Simulation summary

formula  space group  theory  result
Cl8H2KOs  P-1  r2SCAN+rVV10  principal component of the electric field gradient at the potassium site -0.62 ×10²¹ V/m²; EFG asymmetry parameter η at the K site 0.83; modulus of the potassium nuclear quadrupole coupling e²Qq/h 0.901 MHz; highest-frequency K NQR line 0.500 MHz; principal component of the electric field gradient at the hydrogen site 2.06 ×10²¹ V/m²; EFG asymmetry parameter η at the H site 0.02
Ca4GeI4  C2/m  r2SCAN+rVV10  principal component of the electric field gradient at the germanium site 1.72 ×10²¹ V/m²; EFG asymmetry parameter η at the Ge site 0.72; modulus of the germanium nuclear quadrupole coupling e²Qq/h 8.17 MHz; highest-frequency Ge NQR line 1.30 MHz
C6H12N5NaO5  P-1  r2SCAN+rVV10  principal component of the electric field gradient at the sodium site -0.43 ×10²¹ V/m²; EFG asymmetry parameter η at the Na site 0.34; modulus of the sodium nuclear quadrupole coupling e²Qq/h 1.09 MHz; highest-frequency Na NQR line 0.557 MHz
SiZr5  Cmmm  r²SCAN  principal component of the electric field gradient at the silicon site -0.32 ×10²¹ V/m²; EFG asymmetry parameter η at the Si site 0.45
AuBa2IrZn6  Fm-3m  r²SCAN  principal component of the electric field gradient at the barium site 0.00 ×10²¹ V/m²; principal component of the electric field gradient at the iridium site 0.00 ×10²¹ V/m²; principal component of the electric field gradient at the gold site 0.00 ×10²¹ V/m²; principal component of the electric field gradient at the zinc site -14.3 ×10²¹ V/m²; EFG asymmetry parameter η at the Zn site 0.00; modulus of the zinc nuclear quadrupole coupling e²Qq/h 42.2 MHz
RhScZr2  I4/mmm  r²SCAN  principal component of the electric field gradient at the scandium site 0.42 ×10²¹ V/m²; EFG asymmetry parameter η at the Sc site 0.00; modulus of the scandium nuclear quadrupole coupling e²Qq/h 2.26 MHz; highest-frequency Sc NQR line 0.484 MHz; principal component of the electric field gradient at the rhodium site -1.28 ×10²¹ V/m²; EFG asymmetry parameter η at the Rh site 0.00
C18H15N3O  P21  r2SCAN+rVV10  principal component of the electric field gradient at the oxygen site 17.1 ×10²¹ V/m²; EFG asymmetry parameter η at the O site 0.66; modulus of the oxygen nuclear quadrupole coupling e²Qq/h 10.6 MHz; highest-frequency O NQR line 2.96 MHz
Ag2IrLa6  P21/c  r²SCAN  principal component of the electric field gradient at the silver site 6.75 ×10²¹ V/m²; EFG asymmetry parameter η at the Ag site 0.97
EuF7Sn  P21/c  r²SCAN  principal component of the electric field gradient at the tin site -1.24 ×10²¹ V/m²; EFG asymmetry parameter η at the Sn site 0.22
C12H18MoN6O3  R-3  r2SCAN+rVV10  principal component of the electric field gradient at the molybdenum site 11.3 ×10²¹ V/m²; EFG asymmetry parameter η at the Mo site 0.00; modulus of the molybdenum nuclear quadrupole coupling e²Qq/h 5.99 MHz; highest-frequency Mo NQR line 1.80 MHz; principal component of the electric field gradient at the oxygen site 2.78 ×10²¹ V/m²; EFG asymmetry parameter η at the O site 0.24
Hf2V3Ni  R-3m  r²SCAN  principal component of the electric field gradient at the hafnium site -13.6 ×10²¹ V/m²; EFG asymmetry parameter η at the Hf site 0.00; modulus of the hafnium nuclear quadrupole coupling e²Qq/h 1108 MHz; highest-frequency Hf NQR line 237 MHz; principal component of the electric field gradient at the vanadium site -2.25 ×10²¹ V/m²; EFG asymmetry parameter η at the V site 0.26
AsSc4SeTe2  P2/m  r²SCAN  principal component of the electric field gradient at the arsenic site 0.33 ×10²¹ V/m²; EFG asymmetry parameter η at the As site 0.26; modulus of the arsenic nuclear quadrupole coupling e²Qq/h 2.51 MHz; highest-frequency As NQR line 1.27 MHz; principal component of the electric field gradient at the selenium site -1.51 ×10²¹ V/m²; EFG asymmetry parameter η at the Se site 0.46